At the r²SCAN+rVV10 level, Tl3BiSe4 (R-3m) shows an Im ε_inter at ħω = 3 eV of 25 and an Im ε_inter at ħω = 5 eV of 4.9.
At the r²SCAN level, Ca8RhAu2 (C2/m) shows an Im ε_inter at ħω = 0.5 eV of 58, an Im ε_inter at ħω = 0.75 eV of 37, an Im ε_inter at ħω = 1 eV of 22, an Im ε_inter at ħω = 1.25 eV of 18, an Im ε_inter at ħω = 1.5 eV of 14 and an Im ε_inter at ħω = 2 eV of 10.
At the r²SCAN level, ThPd (Pnma) shows an Im ε_inter at ħω = 0.5 eV of 74, an Im ε_inter at ħω = 0.75 eV of 55, an Im ε_inter at ħω = 1 eV of 49, an Im ε_inter at ħω = 1.25 eV of 45, an Im ε_inter at ħω = 1.5 eV of 31 and an Im ε_inter at ħω = 2 eV of 17.
According to r²SCAN+rVV10, GeIrS4 (C2/m) has an Im ε_inter at ħω = 0.5 eV of 18, an Im ε_inter at ħω = 0.75 eV of 10, an Im ε_inter at ħω = 1 eV of 6.5, an Im ε_inter at ħω = 1.25 eV of 3.1, an Im ε_inter at ħω = 1.5 eV of 1.7 and an Im ε_inter at ħω = 2 eV of 1.3.
According to r²SCAN, CaY3Mg8 (P3m1) has an Im ε_inter at ħω = 3 eV of 8.5 and an Im ε_inter at ħω = 5 eV of 4.9.
At the r²SCAN level, Sc6As3TeS2 (C2/m) shows an Im ε_inter at ħω = 3 eV of 8.5 and an Im ε_inter at ħω = 5 eV of 9.1.
At the r²SCAN level, SrAgGa3 (Cmcm) shows an Im ε_inter at ħω = 3 eV of 13 and an Im ε_inter at ħω = 5 eV of 4.9.
At the r²SCAN level, Sr2Pd8P (Amm2) shows an Im ε_inter at ħω = 0.5 eV of 55, an Im ε_inter at ħω = 0.75 eV of 41, an Im ε_inter at ħω = 1 eV of 37, an Im ε_inter at ħω = 1.25 eV of 31, an Im ε_inter at ħω = 1.5 eV of 26 and an Im ε_inter at ħω = 2 eV of 20.
At the r²SCAN level, YMo2Ga2 (I4/mmm) shows an Im ε_inter at ħω = 3 eV of 20 and an Im ε_inter at ħω = 5 eV of 7.8.
According to r²SCAN+rVV10, Ca2Pd3Bi4 (I4/mmm) has an Im ε_inter at ħω = 0.5 eV of 66, an Im ε_inter at ħω = 0.75 eV of 52, an Im ε_inter at ħω = 1 eV of 39, an Im ε_inter at ħω = 1.25 eV of 28, an Im ε_inter at ħω = 1.5 eV of 20 and an Im ε_inter at ħω = 2 eV of 10.
According to r²SCAN, HfFe2Si2 (I4/mmm) has an Im ε_inter at ħω = 3 eV of 13 and an Im ε_inter at ħω = 5 eV of 9.2.
At the r²SCAN level, La2PdSi3 (Imm2) shows an Im ε_inter at ħω = 3 eV of 13 and an Im ε_inter at ħω = 5 eV of 9.6.
At the r²SCAN level, MgPd8Zn2 (C2/m) shows an Im ε_inter at ħω = 0.5 eV of 79, an Im ε_inter at ħω = 0.75 eV of 51, an Im ε_inter at ħω = 1 eV of 46, an Im ε_inter at ħω = 1.25 eV of 37, an Im ε_inter at ħω = 1.5 eV of 28 and an Im ε_inter at ħω = 2 eV of 20.
According to r²SCAN, Sc2Ru3Sn5 (I-43m) has an Im ε_inter at ħω = 3 eV of 19 and an Im ε_inter at ħω = 5 eV of 11.
At the r²SCAN level, Hf2GaC (R3m) shows an Im ε_inter at ħω = 3 eV of 12 and an Im ε_inter at ħω = 5 eV of 8.7.
According to r²SCAN, CaRh6Si4 (P-6m2) has an Im ε_inter at ħω = 3 eV of 13 and an Im ε_inter at ħω = 5 eV of 7.4.